Calculated properties

* Au2In4Y (P21/m, #11): r²SCAN E_hull 43 meV per atom, atomisation energy per atom 3.42 eV/atom, Fermi-level density of states 0.28 per eV per atom, γ_band 4.55 mJ/(mol K²), volumetric mass density 9.85 g cm⁻³, E_form (SOC) -0.497 eV/atom
* Cu5Ge2S7 (C2): r²SCAN E_hull 0.0 meV per atom, atomisation energy per atom 3.85 eV/atom, Fermi-level density of states 0.40 per eV per atom, γ_band 13.2 mJ/(mol K²), volumetric mass density 4.51 g cm⁻³
* CeNPb (P4/nmm, #129): r²SCAN E_hull 0.0 meV per atom, atomisation energy per atom 5.03 eV/atom, Fermi-level density of states 0.32 per eV per atom, γ_band 2.28 mJ/(mol K²), volumetric mass density 8.84 g cm⁻³, E_form (SOC) -1.194 eV/atom
* Au2Hf (I4/mmm, #139): r²SCAN E_hull 0.0 meV per atom, atomisation energy per atom 5.00 eV/atom, Fermi-level density of states 0.37 per eV per atom, γ_band 2.58 mJ/(mol K²), volumetric mass density 17.27 g cm⁻³, E_form (SOC) -0.631 eV/atom
* K2Pd2NpS4 (C2/m): r²SCAN E_hull 70 meV per atom, atomisation energy per atom 4.14 eV/atom, Fermi-level density of states 0.34 per eV per atom, γ_band 7.20 mJ/(mol K²), volumetric mass density 5.16 g cm⁻³, E_form (SOC) -1.231 eV/atom
* AlMnRu2 (P4/mmm, #123): r²SCAN E_hull 35 meV per atom, atomisation energy per atom 5.31 eV/atom, Fermi-level density of states 0.51 per eV per atom, γ_band 4.84 mJ/(mol K²), volumetric mass density 8.93 g cm⁻³
* CuPt2Zn (Cmmm, #65): r²SCAN E_hull 0.0 meV per atom, atomisation energy per atom 4.60 eV/atom, Fermi-level density of states 0.34 per eV per atom, γ_band 3.24 mJ/(mol K²), volumetric mass density 15.64 g cm⁻³, E_form (SOC) -0.391 eV/atom
* AlPtTa (I4mm, #107): r²SCAN E_hull 77 meV per atom, atomisation energy per atom 6.47 eV/atom, Fermi-level density of states 0.34 per eV per atom, γ_band 2.43 mJ/(mol K²), volumetric mass density 14.39 g cm⁻³, E_form (SOC) -0.713 eV/atom